First-principles data

At the r2SCAN with spin–orbit coupling level, p-type conduction in α-SnS (remark: The undoped crystal's own electrons and holes change the coefficient by 10 μV/K or more up to 10¹⁸ per cm³ at 600 K and up to 10¹⁹ at 900 K, and the second set's often at heavier doping and lower temperature too. Those values hang on the gap, and on giving electrons and holes the same relaxation time. r2SCAN usually makes a gap too narrow. HSE06 gives these bands a gap of 0.66 eV) shows a peak τ-scaled power factor σS²/τ at 600 K of 18 ×10¹⁰ W/(m K² s) and a peak τ-scaled power factor σS²/τ at 900 K of 30 ×10¹⁰ W/(m K² s). According to HSE06 with spin–orbit coupling, p-type conduction in In1 Sb1 Te3 [R3m] has a peak τ-scaled power factor σS²/τ at 300 K of 8.0 ×10¹⁰ W/(m K² s), a peak τ-scaled power factor σS²/τ at 600 K of 26 ×10¹⁰ W/(m K² s) and a peak τ-scaled power factor σS²/τ at 900 K of 50 ×10¹⁰ W/(m K² s). At the HSE06 with spin–orbit coupling level, electrons in SrSi7P10 [P1] shows a peak τ-scaled power factor σS²/τ at 300 K of 8.5 ×10¹⁰ W/(m K² s), a peak τ-scaled power factor σS²/τ at 600 K of 27 ×10¹⁰ W/(m K² s) and a peak τ-scaled power factor σS²/τ at 900 K of 46 ×10¹⁰ W/(m K² s). According to r2SCAN with spin–orbit coupling, p-type conduction in ilmenite-type TlSbO3 has a max. power factor/τ (Seebeck magnitude ≥ 100 μV/K, T = 300 K) of 3.8 ×10¹⁰ W/(m K² s) and a max. power factor/τ (Seebeck magnitude ≥ 100 μV/K, T = 600 K) of 19 ×10¹⁰ W/(m K² s). According to HSE06 with spin–orbit coupling, p-type conduction in Al1 Cu1 Te4 Zn2 [I-42m] has a peak τ-scaled power factor σS²/τ at 300 K of 5.7 ×10¹⁰ W/(m K² s), a peak τ-scaled power factor σS²/τ at 600 K of 17 ×10¹⁰ W/(m K² s) and a peak τ-scaled power factor σS²/τ at 900 K of 34 ×10¹⁰ W/(m K² s). According to HSE06 with spin–orbit coupling, holes in CaRhF5 [C2/c] (remark: The holes are so heavy that they may hop rather than move in bands, which the calculation assumes) has a peak τ-scaled power factor σS²/τ at 300 K of 10 ×10¹⁰ W/(m K² s), a peak τ-scaled power factor σS²/τ at 600 K of 9.3 ×10¹⁰ W/(m K² s) and a peak τ-scaled power factor σS²/τ at 900 K of 8.7 ×10¹⁰ W/(m K² s). At the r2SCAN with spin–orbit coupling level, negative charge carriers (e⁻) in Li1 O6 Sb1 Sr3 [R-3c] shows a peak τ-scaled power factor σS²/τ at 300 K of 2.7 ×10¹⁰ W/(m K² s), a peak τ-scaled power factor σS²/τ at 600 K of 7.3 ×10¹⁰ W/(m K² s) and a peak τ-scaled power factor σS²/τ at 900 K of 13 ×10¹⁰ W/(m K² s). According to r2SCAN with spin–orbit coupling, p-type conduction in O8 Pt3 Sr2 [C2/m] (remark: The undoped crystal's own electrons and holes change the coefficient by 10 μV/K or more up to 10¹⁸ per cm³ at 900 K, and the second set's often at heavier doping and lower temperature too. Those values hang on the gap, and on giving electrons and holes the same relaxation time. r2SCAN usually makes a gap too narrow. HSE06 gives these bands a gap of 2.90 eV) has a peak τ-scaled power factor σS²/τ at 300 K of 8.8 ×10¹⁰ W/(m K² s), a peak τ-scaled power factor σS²/τ at 600 K of 12 ×10¹⁰ W/(m K² s) and a peak τ-scaled power factor σS²/τ at 900 K of 12 ×10¹⁰ W/(m K² s). At the r2SCAN with spin–orbit coupling level, p-type conduction in chalcopyrite-type BeSiP2 shows a peak τ-scaled power factor σS²/τ at 300 K of 18 ×10¹⁰ W/(m K² s), a peak τ-scaled power factor σS²/τ at 600 K of 50 ×10¹⁰ W/(m K² s) and a peak τ-scaled power factor σS²/τ at 900 K of 87 ×10¹⁰ W/(m K² s). According to r2SCAN with spin–orbit coupling, p-type conduction in hieratite (K2SiF6) (remark: The holes are so heavy that they may hop rather than move in bands, which the calculation assumes) has a peak τ-scaled power factor σS²/τ at 300 K of 18 ×10¹⁰ W/(m K² s), a peak τ-scaled power factor σS²/τ at 600 K of 15 ×10¹⁰ W/(m K² s) and a peak τ-scaled power factor σS²/τ at 900 K of 12 ×10¹⁰ W/(m K² s). At the r2SCAN with spin–orbit coupling level, negative charge carriers (e⁻) in Be2 N3 P1 [Cmc21] shows a max. power factor/τ (Seebeck magnitude ≥ 100 μV/K, T = 300 K) of 3.3 ×10¹⁰ W/(m K² s). According to r2SCAN with spin–orbit coupling, electrons in Zn2SiO4 [I-42d] has a peak τ-scaled power factor σS²/τ at 300 K of 2.5 ×10¹⁰ W/(m K² s), a peak τ-scaled power factor σS²/τ at 600 K of 6.9 ×10¹⁰ W/(m K² s) and a peak τ-scaled power factor σS²/τ at 900 K of 12 ×10¹⁰ W/(m K² s). At the HSE06 with spin–orbit coupling level, negative charge carriers (e⁻) in Cu2 K1 Nb1 S4 [Ama2] shows a peak τ-scaled power factor σS²/τ at 300 K of 17 ×10¹⁰ W/(m K² s), a peak τ-scaled power factor σS²/τ at 600 K of 24 ×10¹⁰ W/(m K² s) and a peak τ-scaled power factor σS²/τ at 900 K of 24 ×10¹⁰ W/(m K² s). At the r2SCAN with spin–orbit coupling level, negative charge carriers (e⁻) in CdI2-type ZrSe2 (remark: The undoped crystal's own electrons and holes change the coefficient by 10 μV/K or more up to 10¹⁹ per cm³ at 600 K and up to 10¹⁹ at 900 K, and the second set's often at heavier doping and lower temperature too. Those values hang on the gap, and on giving electrons and holes the same relaxation time. r2SCAN usually makes a gap too narrow. HSE06 gives these bands a gap of 0.80 eV) shows a peak τ-scaled power factor σS²/τ at 300 K of 21 ×10¹⁰ W/(m K² s), a peak τ-scaled power factor σS²/τ at 600 K of 62 ×10¹⁰ W/(m K² s) and a peak τ-scaled power factor σS²/τ at 900 K of 100 ×10¹⁰ W/(m K² s). According to HSE06 with spin–orbit coupling, p-type conduction in S1 Se1 Sn1 Sr1 [Pmm2] has a peak τ-scaled power factor σS²/τ at 300 K of 9.3 ×10¹⁰ W/(m K² s), a peak τ-scaled power factor σS²/τ at 600 K of 29 ×10¹⁰ W/(m K² s) and a peak τ-scaled power factor σS²/τ at 900 K of 55 ×10¹⁰ W/(m K² s). According to HSE06 with spin–orbit coupling, p-type conduction in In2 Se3 [P-3m1] has a peak τ-scaled power factor σS²/τ at 300 K of 43 ×10¹⁰ W/(m K² s), a peak τ-scaled power factor σS²/τ at 600 K of 84 ×10¹⁰ W/(m K² s) and a peak τ-scaled power factor σS²/τ at 900 K of 120 ×10¹⁰ W/(m K² s). According to r2SCAN with spin–orbit coupling, p-type conduction in defect chalcopyrite CdGa2S4 has a peak τ-scaled power factor σS²/τ at 300 K of 26 ×10¹⁰ W/(m K² s), a peak τ-scaled power factor σS²/τ at 600 K of 48 ×10¹⁰ W/(m K² s) and a peak τ-scaled power factor σS²/τ at 900 K of 57 ×10¹⁰ W/(m K² s). According to HSE06 with spin–orbit coupling, negative charge carriers (e⁻) in Ca1 N1 O2 Ta1 [Pmc21] has a peak τ-scaled power factor σS²/τ at 300 K of 14 ×10¹⁰ W/(m K² s), a peak τ-scaled power factor σS²/τ at 600 K of 40 ×10¹⁰ W/(m K² s) and a peak τ-scaled power factor σS²/τ at 900 K of 67 ×10¹⁰ W/(m K² s). At the r2SCAN with spin–orbit coupling level, negative charge carriers (e⁻) in elpasolite Cs2NaLaCl6 (remark: The electrons are so heavy that they may hop rather than move in bands, which the calculation assumes) shows a peak τ-scaled power factor σS²/τ at 300 K of 0.18 ×10¹⁰ W/(m K² s), a peak τ-scaled power factor σS²/τ at 600 K of 0.27 ×10¹⁰ W/(m K² s) and a peak τ-scaled power factor σS²/τ at 900 K of 0.45 ×10¹⁰ W/(m K² s). At the r2SCAN with spin–orbit coupling level, negative charge carriers (e⁻) in As4 Mg1 Si2 Zn1 [I-4] shows a max. power factor/τ (Seebeck magnitude ≥ 100 μV/K, T = 300 K) of 13 ×10¹⁰ W/(m K² s). According to HSE06 with spin–orbit coupling, p-type conduction in orthorhombic SrSnO3 [Pnma] has a peak τ-scaled power factor σS²/τ at 300 K of 19 ×10¹⁰ W/(m K² s), a peak τ-scaled power factor σS²/τ at 600 K of 37 ×10¹⁰ W/(m K² s) and a peak τ-scaled power factor σS²/τ at 900 K of 44 ×10¹⁰ W/(m K² s). According to HSE06 with spin–orbit coupling, negative charge carriers (e⁻) in hexagonal Rb3Sb has a peak τ-scaled power factor σS²/τ at 300 K of 1.6 ×10¹⁰ W/(m K² s), a peak τ-scaled power factor σS²/τ at 600 K of 4.3 ×10¹⁰ W/(m K² s) and a peak τ-scaled power factor σS²/τ at 900 K of 8.0 ×10¹⁰ W/(m K² s). At the r2SCAN with spin–orbit coupling level, electrons in MoN2 [P63/mmc] (remark: The undoped crystal's own electrons and holes change the coefficient by 10 μV/K or more up to 10¹⁸ per cm³ at 900 K, and the second set's often at heavier doping and lower temperature too. Those values hang on the gap, and on giving electrons and holes the same relaxation time. r2SCAN usually makes a gap too narrow. HSE06 gives these bands a gap of 1.50 eV) shows a peak τ-scaled power factor σS²/τ at 300 K of 39 ×10¹⁰ W/(m K² s), a peak τ-scaled power factor σS²/τ at 600 K of 91 ×10¹⁰ W/(m K² s) and a peak τ-scaled power factor σS²/τ at 900 K of 130 ×10¹⁰ W/(m K² s). At the r2SCAN with spin–orbit coupling level, negative charge carriers (e⁻) in H1 La1 O1 [P4/nmm] shows a max. power factor/τ (Seebeck magnitude ≥ 100 μV/K, T = 300 K) of 3.4 ×10¹⁰ W/(m K² s).